{"formula": "BaSr4Mo5O15", "sg": "P4/mmm", "xc": "r2SCAN+U", "formation energy from the elements [eV per atom]": -2.61}
{"formula": "CdI2-type TiTe2", "case": "+0.5% uniaxial strain along [1-100]", "xc": "PBEsol+DMFT", "largest local d moment surviving at long times in the paramagnet [μB]": 0.127, "maximum equal-time d-shell moment [μB]": 1.544, "effective mass enhancement": 1.151}
{"formula": "MgZnSeS", "sg": "P3m1", "case": "conduction-band electrons", "xc": "r2SCAN with spin–orbit coupling", "max. power factor/τ (T = 300 K) [×10¹⁰ W/(m K² s)]": 1.8, "max. power factor/τ (T = 600 K) [×10¹⁰ W/(m K² s)]": 4.8, "max. power factor/τ (T = 900 K) [×10¹⁰ W/(m K² s)]": 8.6}
{"formula": "NbB2(0001) (P6/mmm) grown on SnO(001) (P4/nmm)", "xc": "r2SCAN+rVV10", "shortest nearest-neighbor distance across the interface [angstrom]": 2.76, "potential step due to the interface dipole [eV]": 0.375}
{"formula": "MgBeZn2O4", "sg": "P3m1", "xc": "HSE06+BSE", "lowest direct exciton binding energy [eV]": 0.475, "spectral position of the lowest-energy bright exciton [eV]": 3.127, "589 nm refractive index with excitonic contributions included": 1.907}
{"formula": "YMgGaS4", "sg": "Imma", "xc": "DFT-r2SCAN", "stiffness coefficient c11 [GPa]": 131, "stiffness coefficient c12 [GPa]": 42.8, "stiffness coefficient c13 [GPa]": 54.4, "stiffness coefficient c22 [GPa]": 130, "stiffness coefficient c23 [GPa]": 60.8, "stiffness coefficient c33 [GPa]": 112}
{"formula": "ZrTiCo11", "sg": "Imm2", "xc": "DFT-r2SCAN", "m(Zr) [μB]": -0.33, "m(Ti) [μB]": -0.48}
{"formula": "ScHf3Ti2", "sg": "P-62m", "xc": "DFT-r2SCAN", "reflectivity at 450 nm [%]": 57, "reflectivity at 550 nm [%]": 56, "reflectivity at 633 nm [%]": 55, "reflectivity at 650 nm [%]": 55}
{"formula": "TlVF2", "sg": "R-3m", "xc": "r2SCAN+U+rVV10", "D(E_F) [per eV per atom]": 0.20}
{"formula": "NaSbSe2", "sg": "R-3m", "case": "on the lattice of NaGdSe2", "expt.": "unstrained NaSbSe2 (Fm-3m): band gap 1.3 eV (298 K, approximate)", "xc": "r2SCAN50", "computed energy gap [eV]": 2.84}
{"formula": "Co8Si", "sg": "I4/mmm", "xc": "DFT-r2SCAN", "net magnetic moment μ [μ_B/atom]": 1.54}
{"formula": "LiH2PO4", "sg": "C2", "expt.": "LiH2PO4 (Pna21): density 2.03 g/cm³", "xc": "r2SCAN+D4", "ρ [g/cm³]": 2.27, "formation energy with respect to competing phases [meV per atom]": 24}
{"formula": "Cs2Ga2TaO5(AsO4)", "sg": "P2_1/m", "xc": "DFT-r2SCAN", "modulus of rigidity [GPa]": 40, "Young modulus [GPa]": 98}
{"formula": "GeP2S6", "sg": "R3", "xc": "DFT-HSE06", "electronic dielectric constant": 6.48, "refractive index (RI)": 2.55, "optical birefringence": 0.539, "sub-bandgap reflectance": 0.190, "high-frequency polarizability α_∞ [Å³ per formula unit]": 29.5}
{"formula": "MnZrO3", "sg": "R3c", "xc": "PET-OMat-S (machine-learned potential)", "cell volume per atom [A^3/atom]": 12.5}
{"formula": "Sc3PdPt2", "sg": "P-3m1", "xc": "DFT-r2SCAN", "compression modulus [GPa]": 140}
{"formula": "GdCu4In", "sg": "F-43m", "xc": "BEEF-vdW", "cell volume per atom [A^3/atom]": 16.5}
{"formula": "SrCaAu2Zn2", "sg": "P-3m1", "xc": "DFT-r2SCAN", "per-atom electron population of the occupied Au(5d) states": 9.8, "barycentre of the filled part of the Au 5d band referenced to the Fermi energy [eV]": -4.80, "per-atom electron population of the occupied Zn(3d) states": 10, "barycentre of the filled part of the Zn 3d band referenced to the Fermi energy [eV]": -7.54}
{"formula": "Hf3SiC2", "sg": "P63/mmc", "xc": "DFT-r2SCAN", "cell volume per atom [A^3/atom]": 14.5}
{"formula": "Sr2Zn2Sb3", "sg": "C2/m", "xc": "r2SCAN+rVV10", "b-axis hole effective mass [m_e]": 0.14, "m_h* (19° from c*) [m_e]": 0.50, "hole effective mass at 19° from the a axis [m_e]": 2.9}
{"formula": "Ca3SeTe2", "sg": "P-3m1", "xc": "M06-SX", "conduction-band effective mass [m_e]": 0.34}
{"formula": "BaPdIn2", "sg": "Cmcm", "xc": "DFT-r2SCAN", "closest Pd–In contact distance [angstrom]": 2.78, "closest Ba–Pd contact distance [angstrom]": 3.23}
{"formula": "amorphous Si66Zr19La15 oxynitride with 31% N", "xc": "r2SCAN+rVV10", "remark": "a learned potential made the glass; this method failed its lab check; its conductivities tend to be low", "harmonic Allen-Feldman heat conductivity at room temperature [W/m·K]": 0.787, "thermal diffusivity a (T = 300 K) [mm²/s]": 0.387}
{"formula": "Hg3ZnS4", "sg": "P-43m", "case": "gap: HSE06, wavelength: 589, thickness: 500", "xc": "r2SCAN+rVV10", "computed E_P at the smallest direct gap [eV]": 7.63}
{"formula": "PbFeP2O7", "sg": "P2_1/c", "case": "at 300 K", "xc": "r2SCAN+U", "a-axis lattice thermal conductivity [W/m·K]": 1.1, "lattice thermal conductivity κ_l in the b direction [W/m·K]": 1.4, "lattice part of the thermal conductivity along c [W/m·K]": 0.98}
{"formula": "ε-NiIn (10-11)", "case": "top layer half a layer of Ni, then In", "xc": "DFT-r2SCAN", "outward relaxation of surface Ni atoms relative to the slab center [angstrom]": -0.25}
{"formula": "Y2BC2", "sg": "I4/mmm", "case": "(103) surface", "xc": "DFT-r2SCAN", "surface energy per unit area [J m-2]": 1.69}
{"formula": "Pa2N3Te", "sg": "P4/nmm", "xc": "DFT-r2SCAN", "ρ [g/cm³]": 9.09, "formation energy with respect to competing phases [meV per atom]": 44, "cohesive energy [eV per atom]": 6.57, "density of states at the Fermi level [per eV per atom]": 0.40}
{"formula": "In5GaNP4As", "sg": "R3", "xc": "LC-ωPBE", "excess enthalpy over a mechanical mixture of R3 In6NP4As and R3 Ga6NP4As [meV per atom]": -18.48}
{"formula": "CaF2", "sg": "Fm-3m", "xc": "r2SCAN with HSE06 band edges", "remark": "only lower bounds", "p-type Fermi-level pinning energy relative to the valence band maximum [eV]": 0.40, "n-type pinning energy below the conduction band minimum [eV]": 0.19}
{"formula": "GaAs", "case": "zinc–silicon defect pair (Zn(Ga)–Si(Ga))", "xc": "DFT-HSE06", "total magnetic moment in charge state 0 [μB]": 0}
{"formula": "Mg2TaCu", "sg": "I4/mmm", "xc": "r2SCAN-L", "formation energy from the elements [eV per atom]": 0.25}